r²SCAN predicts that VCrMn4Ge2C2 [Amm2, #38] (remark: the magnetic order is undecided) has a total magnetic moment of 13.0 μB/formula unit. r²SCAN predicts that BHS [R-3, #148] has a total magnetic moment of 0.00 μB/formula unit. r²SCAN gives Co3Sn7 [Im-3m, #229] a total magnetic moment of 0.00 μB/formula unit. r²SCAN gives Gd4VO4Se3 [P2/m] a total magnetic moment of 0.00 μB/formula unit. r²SCAN gives Ta2WB2 [Pmmn] a total magnetic moment of 0.00 μB/formula unit. optB86b-vdW+U predicts that Fe2BiNbO6 [R3, #146] (remark: another spin order may be lower) has a total magnetic moment of 8.0 μB/formula unit. r²SCAN gives MnFeF5 [C2/c, #15] a total magnetic moment of 0.00 μB/formula unit. PBEsol predicts that Ti3Sn [Pm-3m, #221] has a total magnetic moment of 0.00 μB/formula unit. r²SCAN gives KGd(SeO4)2 [P-3m1, #164] a total magnetic moment of 7.00 μB/formula unit. r²SCAN gives La2CoRu [P2_1/m, #11] a total magnetic moment of 0.00 μB/formula unit. HSE06 gives SrMoO4 [C2/m, #12] a total magnetic moment of 0.00 μB/formula unit. HSEsol predicts that CaCdIn(OH)S3 [R-3m] has a total magnetic moment of 0.00 μB/formula unit. r²SCAN predicts that Lu2Re3Al [P6_3/mmc, #194] has a total magnetic moment of 0.00 μB/formula unit. PBEsol gives D019 MoCo3 (remark: other calculations of this phase find no net moment) a total magnetic moment of 0.76 μB/formula unit. r2SCAN+rVV10 gives MgSnP2 [I-42d] a total magnetic moment of 0.00 μB/formula unit. optPBE-vdW predicts that VMn3Sn2C2 [P3m1] (remark: another spin order may be lower) has a total magnetic moment of 5.91 μB/formula unit. r²SCAN gives Al31HfO48 [R3, #146] (remark: the magnetic order is undecided) a total magnetic moment of 1.00 μB/formula unit. r2SCAN+rVV10 gives Na3YBi2 [Pmn2_1, #31] a total magnetic moment of 0.00 μB/formula unit. r²SCAN gives ScTi2N3 [Immm] a total magnetic moment of 0.00 μB/formula unit. PBEsol gives LaWSbO6 [P2_1/c, #14] a total magnetic moment of 0.00 μB/formula unit. r²SCAN gives NaCd13 [Fm-3c, #226] a total magnetic moment of 0.00 μB/formula unit. r²SCAN predicts that Sc3MgIn2 [C2/m, #12] has a total magnetic moment of 0.00 μB/formula unit. r²SCAN predicts that CaZn2AsN [Cmcm, #63] has a total magnetic moment of 0.00 μB/formula unit. r²SCAN gives Ca3Ir4Sb4 [I-43m] a total magnetic moment of 2.0 μB/formula unit.